Calculated properties

| formula | symmetry | functional | result |
|---|---|---|---|
| monoclinic Sc3CuSn3 | C2/m, monoclinic | r²SCAN | elastic modulus c44 58.9 GPa; elastic modulus c55 22.0 GPa; elastic modulus c66 36.8 GPa; elastic modulus c15 -4.1 GPa |
| monoclinic Ba3SeS2 | C2/c, monoclinic | r²SCAN+rVV10 | elastic modulus c46 11.9 GPa |
| monoclinic Sr3Ag2In4 | C2/m, monoclinic | r²SCAN | elastic modulus c46 -3.1 GPa |
| cubic Sc3MgO | Pm-3m, cubic | r²SCAN | elastic modulus c11 161 GPa; elastic modulus c12 54.9 GPa; elastic modulus c44 79.7 GPa |